DFT results

Lu2CoZrO6 (Fm-3m) / BLYP (remark: another spin order may be lower) / magnetic moment 0.73 μB per formula unit
PbWO4 (lead tungstate) (I41/amd) / r2SCAN / magnetic moment 0.00 μB per formula unit
Os12GeSi11 (P3) / r2SCAN / magnetic moment 0.00 μB per formula unit
CoNiCu3 (R3m) / r2SCAN (remark: the magnetic order is undecided) / magnetic moment 2.52 μB per formula unit
UAsTe (P4/nmm) / PBEsol / magnetic moment 2.24 μB per formula unit
Y2S (P4/nmm) / r2SCAN / magnetic moment 0.00 μB per formula unit
SrZn2Ge2 (I4/mmm) / r2SCAN / magnetic moment 0.00 μB per formula unit
testibiopalladite (PdSbTe) / r2SCAN / magnetic moment 0.00 μB per formula unit
CdBe4Te5 (I-4m2) / r2SCAN / magnetic moment 0.00 μB per formula unit
V2NiCuSi2 (Pmn21) / r2SCAN / magnetic moment 0.00 μB per formula unit
FeCoPtNi (Pmmm) / PBE / magnetic moment 5.55 μB per formula unit
FeCo2Ni2 (C2/m) / RPBE (remark: another spin order may be lower) / magnetic moment 7.1 μB per formula unit
Tb2OI2 (R-3m) / rev-vdW-DF2 (remark: 4f moments left out) / magnetic moment 0.00 μB per formula unit
TaTiPd4Zn2 (Cmmm) / r2SCAN (remark: another spin order may be lower) / magnetic moment 1.14 μB per formula unit
Sr3Ir2MnO9 (P63mc) / PBE+U / magnetic moment 0.00 μB per formula unit
TiIn2C (P4/mmm) / r2SCAN / magnetic moment 0.00 μB per formula unit